Computed values

compound, symmetry, system, theory, result
CaNi2SiAs, I4mm, -, MS-PBEl, density of states within about 0.4 eV of the Fermi level 0.601 states/eV per atom
Ti3Cr2Si3, P63/mcm, -, DFT (r2SCAN), density of states within about 0.4 eV of the Fermi level 0.698 states/eV per atom
Yb3LuCo8, P-4m2, -, HISS, density of states within about 0.4 eV of the Fermi level 0.342 states/eV per atom; spin polarisation near the Fermi level -45.80 %; largest spin moment on one atom 1.778 μB
FePdNi2, P4/mmm, -, AM05, density of states within about 0.4 eV of the Fermi level 0.907 states/eV per atom; spin polarisation near the Fermi level -59.71 %; largest spin moment on one atom 2.939 μB
Zr6BSb2, P-62m, -, DFT (r2SCAN), density of states within about 0.4 eV of the Fermi level 0.411 states/eV per atom
Ag3Au3In2, C2, +3% biaxial strain in the (001) plane, WC, density of states within about 0.4 eV of the Fermi level 0.309 states/eV per atom
Y8AuGe5, I-4, "arsenic atom occupying a germanium lattice site (site 1 of 2), site fraction 1/10", OFR2, density of states within about 0.4 eV of the Fermi level 0.546 states/eV per atom
Ca2MgAu4Ga3, P-4m2, -, DFT (PBEsol), density of states within about 0.4 eV of the Fermi level 0.457 states/eV per atom
NiAgS4, P2/c, "neutral nickel on the silver site, supercell size: 24 atoms", BEEF-vdW, density of states within about 0.4 eV of the Fermi level 0.503 states/eV per atom
NbMo2AlC2, P63/mmc, -, LAK, density of states within about 0.4 eV of the Fermi level 0.508 states/eV per atom
NbIr, Pnma, -, HISS, density of states within about 0.4 eV of the Fermi level 0.522 states/eV per atom
CuFeSb, R-3m, "cobalt atom occupying an iron lattice site, site fraction 1/8", HSE12, density of states within about 0.4 eV of the Fermi level 0.237 states/eV per atom; spin polarisation near the Fermi level 12.36 %; net spin moment of the cell 20.59 μB; largest spin moment on one atom 2.998 μB
ordered LaZn0.5Hg0.5HfAs3, Pm, -, hybrid DFT (HSE06), density of states within about 0.4 eV of the Fermi level 0.097 states/eV per atom
MgAgZn2Se4, Ama2, -, hybrid DFT (HSE06), density of states within about 0.4 eV of the Fermi level 0.332 states/eV per atom
TaNbSn4, I422, -, DFT (PBEsol), density of states within about 0.4 eV of the Fermi level 0.584 states/eV per atom; energy of mixing from TaSn2 and NbSn2 in the I4/mcm structure -1.269 meV/atom
Sc2Pd3Al, P-3m1, "neutral aluminum on the palladium site (next to 1 Al, 6 Pd and 7 Sc), supercell size: 48 atoms", rev-vdW-DF2, density of states within about 0.4 eV of the Fermi level 0.561 states/eV per atom